Computed values

Task: estimate the r²SCAN result for In5 Y4 Zn2 (space group P2/m).
Answer: formation energy -0.5 eV atom⁻¹

Q: What does r²SCAN give for YWN3 (space group R3c)?
A: The average on-site IFC (Y) is 156 N/m, the average on-site IFC (W) is 516 N/m and the average on-site IFC (N) is 257 N/m.

Q: What does r2SCAN+SOC give for neutral Ta on the W site (TaW) (site 3 of 3) in Mo2 N6 Ta1 W3 (space group Cm) (36-site supercell, all Δμ = 0 relative to the elemental phases) (remark: doubtful: it includes the strain energy of another functional's geometry)?
A: The formation energy E_f is -2.5 eV.

Q: What does r²SCAN give for Y2NiCu (space group Amm2)?
A: The plasma frequency ω_p is 3.97 eV, the RMS Fermi velocity is 4.56 ×10⁵ m/s, the figure of merit ρ_0λ is 15.1 ×10⁻¹⁶ Ω m², the ω_p,min is 3.06 eV, the Drude plasma energy (maximum over directions) is 4.56 eV and the ρ × λ (best axis) is 11.5 ×10⁻¹⁶ Ω m².

Task: estimate the r2SCAN+rVV10 result for Fr1 Li1 Po1 (space group P4/nmm).
Answer: density of states effective mass for electrons 0.17 mₑ, 300 K effective density of conduction-band states N_C 1.7e+18 per cm³, ΔE to next CB 0.60 eV, m_h* 0.98 mₑ, m_dh* 1.8 mₑ and N_V (300 K) 5.9e+19 per cm³

Q: What does r2SCAN+U give for La1 Ni1 Np1 O6 (space group P3̄1c)?
A: The EFG V_zz (La) is -9.84 ×10²¹ V/m², the asymmetry parameter of the electric field gradient at La is 0.00, the La quadrupolar coupling constant C_Q (absolute value) is 49.0 MHz, the highest-frequency La NQR line is 10.5 MHz, the EFG V_zz (Ni) is -0.57 ×10²¹ V/m² and the asymmetry parameter of the electric field gradient at Ni is 0.00.

Task: estimate the r2SCAN+U result for FrMnF4·2H2O (space group C2/c).
Answer: average QTAIM charge of Fr 0.95 e, average QTAIM charge of Mn 2.03 e, average QTAIM charge of O -1.29 e, average QTAIM charge of H 0.65 e and average QTAIM charge of F -0.75 e

Q: What does r2SCAN+rVV10 give for AlGaAs₂(001) (P4̄m2) [zincblende (100)] covered by LaYO₃(100) (Pnma)?
A: The minimum atom–atom distance between film and substrate is 1.87 Å.

Task: estimate the r2SCAN shifted to the HSE06 gap+SOC result for K2 Mo1 O10 U2 (space group P2₁/c).
Answer: 589 nm refractive index along an indicatrix axis inclined at 7° to a 1.91, index of refraction for b-polarized light (589 nm) 1.92 and refractive index n for 589 nm light polarised almost normal to the a–b plane 1.94

Task: estimate the r²SCAN result for SrAuIn3 (space group I4mm).
Answer: average QTAIM atomic volume of Sr 21.1 Å3, average QTAIM atomic volume of Au 30.6 Å3 and average QTAIM atomic volume of In 26.9 Å3

Task: estimate the r²SCAN result for Cu3 La2 Pt1 (space group Fmmm).
Answer: R(450 nm) 48 %, R(550 nm) 41 %, R(633 nm) 50 % and R(650 nm) 56 %

Task: estimate the r2SCAN with HSE06 band edges result for Tl on 3C-SiC(110) (remark: this method failed its lab check).
Answer: n-type SBH 0.75 eV and p-type SBH 1.47 eV

Q: What does r²SCAN give for Co5 Ni1 Se8 (space group F4̄3m)?
A: The modulus of elasticity in shear is 43.3 GPa, the elastic modulus is 112 GPa, the lateral contraction ratio ν is 0.29, the calculated density is 6.74 g/cm³, the bulk modulus under hydrostatic loading is 90.0 GPa and the A_U is 0.06.

Q: What does r2SCAN+rVV10 with HSE06 band edges give for Dy₂O₃(110) (Ia3̄) covered by BP(110) (F4̄3m) (remark: 4f levels left out)?
A: The barrier height for holes going from BP to Dy₂O₃ is 2.72 eV and the barrier height for electrons going from Dy₂O₃ to BP is -0.819 eV.

Task: estimate the r²SCAN result for Ga1 In2 P1 Sb2 (space group P4̄m2).
Answer: formation energy -0.2 eV atom⁻¹

Task: estimate the r2SCAN+U result for SrMg30MnO32 (space group P4/mmm).
Answer: average QTAIM charge of Sr 1.46 e, average QTAIM charge of Mg 1.74 e, average QTAIM charge of Mn 1.46 e and average QTAIM charge of O -1.73 e

Task: estimate the HSE06 result for Nb1 O6 Ta1 Tl2 (space group Imma).
Answer: calculated minimum direct energy gap 1.99 eV, calculated E_g^SOC 0.91 eV, calculated density 8.56 g/cm³ and energy relative to competing phases 23 meV/atom

Task: estimate the r²SCAN result for Na2 O10 Sm2 Ti3 (space group I4/mmm).
Answer: EFG V_zz (Na) -0.63 ×10²¹ V/m², asymmetry parameter of the electric field gradient at Na 0.00, Na quadrupolar coupling constant C_Q (absolute value) 1.59 MHz and highest-frequency Na NQR line 0.795 MHz

Q: What does r²SCAN give for SrCu2GaAl2 (space group Cmcm)?
A: The bare conduction-electron plasma energy E_p is 3.19 eV, the minimum Drude plasma frequency over polarization directions is 1.74 eV, the energy of the lowest-lying plasmon is 13.29 eV, the fraction of incident sunlight absorbed by an opaque specimen is 42 %, the T_vis of a 10 nm film is 16 % and the bandwidth of hyperbolic dispersion is 0.10 eV.

Task: estimate the r2SCAN+rVV10 result for Br2 Si1 Y2 (space group P3̄m1).
Answer: electron effective mass in the ab plane 0.21 mₑ and electron effective mass along the c axis 1.2 mₑ

Q: What does r2SCAN+rVV10 give for CsCuZrTeS2 (space group Cmcm)?
A: The wavelength of the dip in R(λ) is 570 nm and the reflectance R(λ_dip) is 31 %.

Q: What does MACE-MPA-0 (machine-learned potential) give for TiNbCoNiCu2 (space group P-3m1) (2 + 2 superlattice)?
A: The second-order elastic constant C44 is 30.78 GPa, the Poisson's ratio (Hill) is 0.370, the speed of sound (longitudinal, polycrystalline) is 5.284 km s⁻¹, the polycrystalline transverse sound velocity is 2.403 km s⁻¹ and the Debye characteristic temperature from elastic data is 340.8 K.

Task: estimate the HSE06+SOC result for Ag3 Ta1 Te4 (space group P4̄3m).
Answer: 900 K intrinsic carrier concentration 3.8e+15 per cm³

Task: estimate the r²SCAN result for the (10-17) surface of Li4LaP2 (space group R-3m).
Answer: E_surf 0.8 J m⁻²